Computed values

1. Y4Mg3Rh2 (P2/m): r2SCAN number of 4d electrons per yttrium atom in filled states 2.2, E_F-referenced center of mass of the occupied Y 4d partial DOS -1.69 eV, number of 4d electrons per rhodium atom in filled states 8.5, E_F-referenced center of mass of the occupied Rh 4d partial DOS -2.51 eV
2. intermetallic Y5AlBi2 (Pnma, No. 62): r2SCAN+rVV10 unsigned quadrupole coupling constant (QCC) of Bi 115 MHz, Bi NQR frequency ν_NQR (highest line) 18.9 MHz
3. Mg6ZnCrO8 (P4/mmm): r2SCAN+U partial DOS of Zn 3d states at E_F per eV and Zn atom 0.001, partial DOS of Cr 3d states at E_F per eV and Cr atom 0.61, partial DOS of O 2p states at E_F per eV and O atom 0.020
4. intermetallic CrMnGa (I4mm, No. 107): r2SCAN unsigned quadrupole coupling constant (QCC) of Mn 7.59 MHz, Mn NQR frequency ν_NQR (highest line) 2.28 MHz, gallium electric field gradient (V_zz) -2.26 ×10²¹ V/m², electric field gradient asymmetry η at the gallium nucleus 0.00, unsigned quadrupole coupling constant (QCC) of Ga 9.36 MHz, Ga NQR frequency ν_NQR (highest line) 4.68 MHz